First-principles data

Boltzmann equation in PBEsol gives hexagonal Ca₇Pb₆La₂Ge₆Si₃O₃₄ (space group P6̄) (temperature: 300) an average lattice thermal conductivity at room temperature from the Boltzmann transport equation (PBEsol) of 0.94 W/m·K, a smallest eigenvalue of κ_lat (PBEsol, phonon BTE, T = 300 K) of 0.88 W/m·K, a max/min anisotropy ratio of κ_lat at room temperature from Boltzmann transport calculations using the PBEsol functional of 1.19, a mean relative phonon linewidth at room temperature (BTE, PBEsol) of 4.59 % and a κC/(κP + κC) at room temperature (PBEsol phonon BTE) of 46.20 %.